DFT results

| formula | symmetry | theory | result |
|---|---|---|---|
| Ca1 Sr4 | R3̄m | r2SCAN meta-GGA | formation energy relative to the convex hull 11 meV per atom; cohesive energy 1.85 eV/atom; DOS at E_F 0.83 per eV per atom; band-structure Sommerfeld coefficient γ_band 9.75 mJ/(mol K²); calculated density 2.39 g/cm3 |
| Ag1 Cu1 Sb1 Te3 | P2₁/m | r2SCAN+rVV10 | formation energy relative to the convex hull 48 meV per atom; cohesive energy 2.99 eV/atom; DOS at E_F 0.42 per eV per atom; band-structure Sommerfeld coefficient γ_band 5.88 mJ/(mol K²); calculated density 7.01 g/cm3; DFT+SOC formation energy -0.046 eV/atom |
| Co1 Nb2 | I4/mcm | r2SCAN meta-GGA | formation energy relative to the convex hull 0.0 meV per atom; cohesive energy 5.96 eV/atom; DOS at E_F 0.83 per eV per atom; band-structure Sommerfeld coefficient γ_band 5.85 mJ/(mol K²); calculated density 8.80 g/cm3 |
| Hg1 La1 Rh1 | Cmcm | r2SCAN meta-GGA | formation energy relative to the convex hull 0.0 meV per atom; cohesive energy 3.97 eV/atom; DOS at E_F 0.50 per eV per atom; band-structure Sommerfeld coefficient γ_band 3.54 mJ/(mol K²); calculated density 10.4 g/cm3; DFT+SOC formation energy -0.713 eV/atom |
| Y3Co3In | Cmcm | r2SCAN meta-GGA | formation energy relative to the convex hull 100 meV per atom; cohesive energy 4.34 eV/atom; DOS at E_F 0.64 per eV per atom; band-structure Sommerfeld coefficient γ_band 10.64 mJ/(mol K²); calculated density 6.53 g/cm3 |
| Ag1 Ga1 Pt2 | P4/mmm | r2SCAN meta-GGA | formation energy relative to the convex hull 3 meV per atom; cohesive energy 4.70 eV/atom; DOS at E_F 0.21 per eV per atom; band-structure Sommerfeld coefficient γ_band 2.00 mJ/(mol K²); calculated density 15.31 g/cm3; DFT+SOC formation energy -0.396 eV/atom |
| LaYSi3 | Cmcm | r2SCAN meta-GGA | formation energy relative to the convex hull 15 meV per atom; cohesive energy 5.19 eV/atom; DOS at E_F 0.39 per eV per atom; band-structure Sommerfeld coefficient γ_band 4.60 mJ/(mol K²); calculated density 4.80 g/cm3 |
| La2Au3 | R-3m | r2SCAN meta-GGA | formation energy relative to the convex hull 59 meV per atom; cohesive energy 4.46 eV/atom; DOS at E_F 0.85 per eV per atom; band-structure Sommerfeld coefficient γ_band 10.00 mJ/(mol K²); calculated density 10.77 g/cm3; DFT+SOC formation energy -0.859 eV/atom |
| Ba1 Ga2 Ir1 Rh1 | I4̄m2 | r2SCAN meta-GGA | formation energy relative to the convex hull 48 meV per atom; cohesive energy 4.71 eV/atom; DOS at E_F 0.24 per eV per atom; band-structure Sommerfeld coefficient γ_band 2.80 mJ/(mol K²); calculated density 9.19 g/cm3; DFT+SOC formation energy -0.639 eV/atom |
| YAg4In | F-43m | r2SCAN meta-GGA | formation energy relative to the convex hull 20 meV per atom; cohesive energy 3.25 eV/atom; DOS at E_F 0.06 per eV per atom; band-structure Sommerfeld coefficient γ_band 0.90 mJ/(mol K²); calculated density 8.79 g/cm3 |
| SrPd2SnBi | P4/nmm | r2SCAN meta-GGA | formation energy relative to the convex hull 38 meV per atom; cohesive energy 3.79 eV/atom; DOS at E_F 0.51 per eV per atom; band-structure Sommerfeld coefficient γ_band 6.00 mJ/(mol K²); calculated density 8.61 g/cm3; DFT+SOC formation energy -0.660 eV/atom |
| SrCa4Pd5 | P4/mmm | r2SCAN meta-GGA | formation energy relative to the convex hull 29 meV per atom; cohesive energy 3.69 eV/atom; DOS at E_F 0.33 per eV per atom; band-structure Sommerfeld coefficient γ_band 7.7 mJ/(mol K²); calculated density 5.82 g/cm3 |
| Fe4Al3Ge | P4/mmm | r2SCAN meta-GGA | formation energy relative to the convex hull 127 meV per atom; cohesive energy 4.24 eV/atom; DOS at E_F 0.63 per eV per atom; band-structure Sommerfeld coefficient γ_band 11.92 mJ/(mol K²); calculated density 6.35 g/cm3 |
| Ge1 Sc6 Zn23 | Fm3̄m | r2SCAN meta-GGA | formation energy relative to the convex hull 0.0 meV per atom; cohesive energy 2.42 eV/atom; DOS at E_F 0.34 per eV per atom; band-structure Sommerfeld coefficient γ_band 23.7 mJ/(mol K²); calculated density 6.56 g/cm3 |
| Mg2Pd2CuZn5 | P4/mbm | r2SCAN meta-GGA | formation energy relative to the convex hull 107 meV per atom; cohesive energy 2.57 eV/atom; DOS at E_F 0.30 per eV per atom; band-structure Sommerfeld coefficient γ_band 7.2 mJ/(mol K²); calculated density 6.95 g/cm3 |
| ZrCoAs | Pnma | r2SCAN meta-GGA | formation energy relative to the convex hull 35 meV per atom; cohesive energy 5.28 eV/atom; DOS at E_F 0.19 per eV per atom; band-structure Sommerfeld coefficient γ_band 1.35 mJ/(mol K²); calculated density 8.27 g/cm3 |
| Fe4 Sc11 | Fm3̄m | r2SCAN meta-GGA | formation energy relative to the convex hull 92 meV per atom; cohesive energy 4.17 eV/atom; DOS at E_F 0.59 per eV per atom; band-structure Sommerfeld coefficient γ_band 20.8 mJ/(mol K²); calculated density 3.97 g/cm3 |
| Co3 Ir3 Nb2 | Pm | r2SCAN meta-GGA | formation energy relative to the convex hull 14 meV per atom; cohesive energy 6.43 eV/atom; DOS at E_F 0.47 per eV per atom; band-structure Sommerfeld coefficient γ_band 8.96 mJ/(mol K²); calculated density 14.22 g/cm3; DFT+SOC formation energy -0.381 eV/atom |
| Pt1 Zn1 Zr4 | I422 | r2SCAN meta-GGA | formation energy relative to the convex hull 22 meV per atom; cohesive energy 5.49 eV/atom; DOS at E_F 0.87 per eV per atom; band-structure Sommerfeld coefficient γ_band 12.30 mJ/(mol K²); calculated density 8.61 g/cm3; DFT+SOC formation energy -0.507 eV/atom |
| Ca2 Cu4 Ge3 Pd1 | P4̄m2 | r2SCAN meta-GGA | formation energy relative to the convex hull 73 meV per atom; cohesive energy 3.93 eV/atom; DOS at E_F 0.38 per eV per atom; band-structure Sommerfeld coefficient γ_band 8.9 mJ/(mol K²); calculated density 6.37 g/cm3 |
| Al1 Ga2 | P4/mmm | r2SCAN meta-GGA | formation energy relative to the convex hull 71 meV per atom; cohesive energy 3.02 eV/atom; DOS at E_F 0.41 per eV per atom; band-structure Sommerfeld coefficient γ_band 2.91 mJ/(mol K²); calculated density 5.18 g/cm3 |
| Cu1 Fe1 Pt1 | P2₁/m | r2SCAN meta-GGA | formation energy relative to the convex hull 57 meV per atom; cohesive energy 4.92 eV/atom; DOS at E_F 0.49 per eV per atom; band-structure Sommerfeld coefficient γ_band 3.48 mJ/(mol K²); calculated density 13.2 g/cm3; DFT+SOC formation energy -0.165 eV/atom |
| Ag1 Br8 Np1 Tl2 | P2/m | r2SCAN+U | formation energy relative to the convex hull 81 meV per atom; DOS at E_F 0.50 per eV per atom; band-structure Sommerfeld coefficient γ_band 14.0 mJ/(mol K²); calculated density 5.41 g/cm3; DOS at E_F with SOC 0.52 per eV per atom |
| Ag6 Cl12 Mn1 | R3̄ | r2SCAN+U+rVV10 | formation energy relative to the convex hull 29 meV per atom; DOS at E_F 0.35 per eV per atom; band-structure Sommerfeld coefficient γ_band 15.6 mJ/(mol K²); calculated density 4.36 g/cm3 |
| As1 Cd1 Sb1 Sn1 | Cc | r2SCAN+rVV10 | formation energy relative to the convex hull 10 meV per atom; cohesive energy 2.77 eV/atom; DOS at E_F 0.003 per eV per atom; band-structure Sommerfeld coefficient γ_band 0.024 mJ/(mol K²); calculated density 5.72 g/cm3; DFT+SOC formation energy -0.107 eV/atom |
| Cr1 Hf2 Si2 | P4/mbm | r2SCAN meta-GGA | formation energy relative to the convex hull 64 meV per atom; cohesive energy 5.75 eV/atom; DOS at E_F 0.60 per eV per atom; band-structure Sommerfeld coefficient γ_band 7.05 mJ/(mol K²); calculated density 9.39 g/cm3; DFT+SOC formation energy -0.641 eV/atom |
| Bi1 Sn1 Te2 | Cmcm | r2SCAN+rVV10 | formation energy relative to the convex hull 100 meV per atom; cohesive energy 2.91 eV/atom; DOS at E_F 0.40 per eV per atom; band-structure Sommerfeld coefficient γ_band 3.76 mJ/(mol K²); calculated density 7.60 g/cm3; DFT+SOC formation energy -0.155 eV/atom |
| Ba5 Ca5 Sr1 | P6̄m2 | r2SCAN meta-GGA | formation energy relative to the convex hull 75 meV per atom; cohesive energy 1.97 eV/atom; DOS at E_F 0.74 per eV per atom; band-structure Sommerfeld coefficient γ_band 19.2 mJ/(mol K²); calculated density 2.54 g/cm3 |
| Hf3 In3 Ir2 | P6̄2m | r2SCAN meta-GGA | formation energy relative to the convex hull 0.0 meV per atom; cohesive energy 5.76 eV/atom; DOS at E_F 0.30 per eV per atom; band-structure Sommerfeld coefficient γ_band 5.60 mJ/(mol K²); calculated density 13.32 g/cm3; DFT+SOC formation energy -0.693 eV/atom |
| Ca6 Si2 Zn1 | Immm | r2SCAN meta-GGA | formation energy relative to the convex hull 85 meV per atom; cohesive energy 2.92 eV/atom; DOS at E_F 0.49 per eV per atom; band-structure Sommerfeld coefficient γ_band 10.35 mJ/(mol K²); calculated density 2.28 g/cm3 |
| Ni2 Rh3 Sr1 | P6/mmm | r2SCAN meta-GGA | formation energy relative to the convex hull 58 meV per atom; cohesive energy 4.65 eV/atom; DOS at E_F 1.03 per eV per atom; band-structure Sommerfeld coefficient γ_band 14.58 mJ/(mol K²); calculated density 8.85 g/cm3 |
| Au4 Sn2 Sr3 | C2/m | r2SCAN meta-GGA | formation energy relative to the convex hull 46 meV per atom; cohesive energy 3.61 eV/atom; DOS at E_F 0.47 per eV per atom; band-structure Sommerfeld coefficient γ_band 9.90 mJ/(mol K²); calculated density 9.00 g/cm3; DFT+SOC formation energy -0.767 eV/atom |